We ran r2SCAN on Se in C2/m and found that its unit cell volume (6 atoms) is 137.6 Å³. When KZnInSe3 in Cmcm is calculated with r2SCAN, the unit-cell volume (Z = 4) is 639.8 Å³. We ran PBEsol on KYSn₂O₆ in I-42m and found that its volume of the conventional unit cell (Z = 2) is 253.8 Å³ and its volume per atom is 12.69 Å³. We ran r2SCAN+U on CdCr₂PaO₈ in I-4m2 and found that its unit cell volume (Z = 2) is 315.8 Å³.